{"compound": "Y3RhIr2ZnSn2", "space_group": "Amm2", "system": "Mössbauer signal from 193Ir nuclei", "method": "r²SCAN", "Ir Mössbauer shift δ (w.r.t. Ir metal) [mm/s]": 1.30}
{"compound": "MgIrPtZn", "space_group": "F-43m", "system": "Mössbauer signal from 193Ir nuclei", "method": "r²SCAN", "Ir Mössbauer shift δ (w.r.t. Ir metal) [mm/s]": -0.99, "Mössbauer quadrupole splitting of iridium [mm/s]": 0.00}
{"compound": "Sr2ZrIrO6", "space_group": "Fm-3m", "system": "193Ir Mössbauer spectrum", "method": "r²SCAN", "Ir Mössbauer shift δ (w.r.t. Ir metal) [mm/s]": -0.95, "Mössbauer quadrupole splitting of iridium [mm/s]": 0.00}
{"compound": "CoNiIr", "space_group": "C2/m", "system": "Mössbauer signal from 193Ir nuclei", "method": "r²SCAN", "Ir Mössbauer shift δ (w.r.t. Ir metal) [mm/s]": 0.74}
{"compound": "Na2Hg2IrO6", "space_group": "C2/m", "system": "Mössbauer signal from 193Ir nuclei", "method": "r²SCAN", "Ir Mössbauer shift δ (w.r.t. Ir metal) [mm/s]": 0.70}
{"compound": "La2Ru4IrB4", "space_group": "Fmmm", "system": "Mössbauer signal from 193Ir nuclei", "method": "r²SCAN", "Ir Mössbauer shift δ (w.r.t. Ir metal) [mm/s]": 0.51}